At the r2SCAN+rVV10 level, trigonal Sc$_{2}$SbCl$_{2}$ (P$\bar{3}$m1) shows a net magnetic moment of 0.00 μB per formula unit.
At the hybrid DFT (HSE06) level, orthorhombic calcium gallium oxide Ca$_{2}$Ga$_{2}$O$_{5}$ (Ima2) shows a net magnetisation per formula unit of 0.00 μB.
According to vdW-DF3-opt2, monoclinic sodium iridium oxide Na$_{2}$IrO$_{3}$ (C2/m) has a magnetic moment of 1.00 μB per formula unit.
According to DFT (r2SCAN), rhombohedral titanium iridium oxide TiIrO$_{3}$ (R3c) (remark: another spin order may be lower) has a total magnetic moment of 1.0 μB per formula unit.
According to r2SCANh, tetragonal lithium lutetium magnesium oxide Li$_{5}$Lu$_{5}$Mg$_{2}$O$_{12}$ (P4$_{2}$/nmc) has a total magnetic moment of 0.00 μB/formula unit.
According to r2SCAN+U, Co2As2O7 (Amm2) has a magnetic moment of 0.00 μB per formula unit.
At the DFT (PBE) level, D03-ordered Fe$_{3}$Co shows a M$_{tot}$ of 9.29 μB per formula unit.
At the DFT (PBEsol) level, orthorhombic hafnium niobium titanium oxide HfNbTi$_{2}$O$_{8}$ (Cmm2) (remark: another spin order may be lower) shows a net magnetic moment of 0.79 μB/formula unit.
At the r2SCAN+rVV10 level, tetragonal cesium gold chromium bromide Cs$_{2}$AuCrBr$_{6}$ (I4/mmm) shows a magnetic moment of 0.00 μB/formula unit.
According to DFT (r2SCAN), hexagonal promethium aluminum oxide PmAlO$_{3}$ (P6$_{3}$/mmc) (remark: 4f moments left out) has a total magnetic moment per formula unit of 0.00 μB.
At the DFT (r2SCAN) level, rhombohedral thallium lanthanum selenide TlLaSe$_{2}$ (R$\bar{3}$m) shows a M$_{tot}$ of 0.00 μB per formula unit.
At the DFT (r2SCAN) level, tetragonal scandium chromium oxide Sc$_{2}$CrO$_{6}$ (I$\bar{4}$2m) shows a magnetic moment of 0.00 μB per formula unit.
At the r2SCAN+U level, murdochite-type Ni$_{6}$MnO$_{8}$ (Fm$\bar{3}$m) shows a total magnetic moment of 3.0 μB/formula unit.
At the r2SCAN+rVV10 level, CdS2 (P-421m) shows a magnetic moment of 0.00 μB/formula unit.
According to r2SCAN+U, CrTiF₈ (P1̄, no. 2) (remark: the magnetic order is undecided) has a total spin moment per formula unit of 0.67 μB.
At the DFT (r2SCAN) level, monoclinic potassium lithium titanium selenide K$_{2}$Li$_{2}$TiSe$_{4}$ (P2/c) shows a magnetic moment of 0.00 μB per formula unit.